Calculated properties

Q: What does DFT-r2SCAN give for SmZnSb2 [P4/nmm]?
A: The conventional cell volume is 202.1 Å³ and the number of formula units Z is 2.

Task: estimate the DFT-r2SCAN result for AuBa [Pnma, orthorhombic].
Answer: conventional cell volume 267.9 Å³ and number of atoms in the cell 8

Task: estimate the PET-OMat-S (machine-learned potential) result for W5Al2C3 [R-3m].
Answer: conventional cell volume (hexagonal axes) 387.5 Å³ and number of formula units Z 3

Task: estimate the DFT-r2SCAN result for Ta₂Ca₃N₄ [P3̄m1, trigonal].
Answer: conventional cell volume 127.3 Å³ and number of atoms in the cell 9

Q: What does PET-OMat-S (machine-learned potential) give for In2Ga2Se3Te [Fmm2]?
A: The conventional cell volume is 900.3 Å³ and the number of formula units Z is 4.

Q: What does DFT-HSE06 give for InRh₂Gd [I4/mmm, tetragonal]?
A: The conventional cell volume (8 atoms) is 145.9 Å³.

Q: What does DFT-r2SCAN give for SrK₂SiO₄ [I4̄2m, tetragonal]?
A: The conventional cell volume is 268.1 Å³, the number of formula units Z is 2 and the volume per atom is 16.76 Å³.

Q: What does DFT-r2SCAN give for AlIn₅P₅As [P3m1, trigonal]?
A: The conventional cell volume (12 atoms) is 302.8 Å³.

Task: estimate the MACE-MPA-0 (machine-learned potential) result for W₃ZrO₈ [Cm, monoclinic] (remark: doubtful: it relaxed to a cell whose proportions differ from the given one's by over 8%).
Answer: conventional cell volume 354.6 Å³, number of formula units Z 2 and volume per atom 14.78 Å³

Q: What does DFT-PBEsol give for ordered HgAl₁.₅Ga₀.₅Se₂ [Cm, monoclinic]?
A: The conventional cell volume (20 atoms) is 533.6 Å³ and the volume per atom is 26.68 Å³.

Task: estimate the DFT-r2SCAN result for HgCu₂GeTe₂S₂ [Pmn2₁, orthorhombic].
Answer: conventional cell volume 387.9 Å³ and number of atoms in the cell 16

Q: What does PET-OMat-S (machine-learned potential) give for Sn₆ScMg [P4/mmm, tetragonal]?
A: The conventional cell volume (8 atoms) is 203.8 Å³.

Task: estimate the revPBE result for L12 GaFe₃.
Answer: conventional cell volume (4 atoms) 50.39 Å³

Q: What does LAK give for Zr₃LuN₄ [Pm3̄m, cubic]?
A: The conventional cell volume (8 atoms) is 101.1 Å³ and the volume per atom is 12.64 Å³.

Q: What does rVV10 give for I₄Br₃F [Imm2, orthorhombic]?
A: The conventional cell volume is 555.1 Å³, the number of atoms in the cell is 16 and the volume per atom is 34.69 Å³.

Task: estimate the DFT-PBEsol result for Bi₄Mg₂CaSrCs₄ [Ama2, orthorhombic].
Answer: conventional cell volume 1999 Å³ and number of formula units Z 4

Q: What does GFN1-xTB (tight binding) give for In2GaN3 [P-3m1]?
A: The conventional cell volume (Z = 1) is 78.39 Å³.

Q: What does DFT-r2SCAN give for Al₂IrCoFe₂Hf₂ [P4̄m2, tetragonal]?
A: The conventional cell volume (Z = 1) is 111.4 Å³.

Q: What does PET-OMat-S (machine-learned potential) give for Na2SrPbBr6 [R3]?
A: The conventional cell volume (hexagonal axes) is 1047 Å³ and the number of formula units Z is 3.

Task: estimate the r2SCAN+U result for VInO₃ [P2/c, monoclinic].
Answer: conventional cell volume (Z = 16) 938.4 Å³ and volume per atom 11.73 Å³

Task: estimate the DFT-r2SCAN result for Ni₈Si₂As [Immm, orthorhombic].
Answer: conventional cell volume 243.8 Å³ and number of formula units Z 2

Task: estimate the PET-OMat-S (machine-learned potential) result for NiRhTa [P6₃/mmc, hexagonal].
Answer: conventional cell volume (6 atoms) 84.84 Å³ and volume per atom 14.14 Å³

Q: What does DFT-r2SCAN give for Ga₂CaTe₄ [I4̄, tetragonal]?
A: The conventional cell volume (Z = 2) is 480.1 Å³ and the volume per atom is 34.29 Å³.

Q: What does DFT-r2SCAN give for lead molybdate [P2₁/c, monoclinic]?
A: The conventional cell volume is 668.6 Å³ and the number of formula units Z is 8.

Q: What does PET-OMAD-S+D3(BJ) (machine-learned potential) give for ordered MoS₀.₅Se₁.₅ [Pmn2₁, orthorhombic]?
A: The conventional cell volume is 217.1 Å³ and the number of atoms in the cell is 12.

Task: estimate the PET-MAD-S 1.6 (machine-learned potential) result for PbPt₁₀Si [Pmmm, orthorhombic].
Answer: conventional cell volume 189.1 Å³ and number of formula units Z 1

Q: What does DFT-HSE06 give for ZnSe [P42/mnm]?
A: The conventional cell volume (8 atoms) is 195.0 Å³.

Q: What does PET-MAD-S 1.6+D3(BJ) (machine-learned potential) give for ordered Cd₀.₂Hg₀.₈S [R3m, rhombohedral]?
A: The conventional cell volume (hexagonal axes) is 766.9 Å³ and the number of atoms in the cell is 30.

Task: estimate the MACE-MPA-0 (machine-learned potential) result for CuAlSnSe4 [Imma].
Answer: conventional cell volume 634.8 Å³, number of formula units Z 4 and volume per atom 22.67 Å³

Q: What does TPSS give for SnZrO3 [Pm-3m]?
A: The conventional cell volume (5 atoms) is 71.69 Å³.

Task: estimate the r2SCAN+SOC result for SnSc₄N₂Se [P6̄m2, hexagonal].
Answer: conventional cell volume 129.5 Å³ and number of atoms in the cell 8

Task: estimate the WC result for monoclinic zirconia [P2₁/c, monoclinic].
Answer: conventional cell volume (Z = 4) 140.4 Å³ and volume per atom 11.70 Å³